{"formula": "strontium yttrium copper selenide (SrYCuSe3)", "sg": "P21/m", "xc": "r2SCAN+rVV10", "b-axis hole effective mass [m_0]": 0.41, "m_h* at 12° from [101] [m_0]": 8.8, "m_h* at 9° from [10−1] [m_0]": 38}
{"formula": "Ba4 Co1 I2 O12", "sg": "R-3m", "xc": "r2SCAN meta-GGA", "ab-plane hole mass [m_0]": 7.1}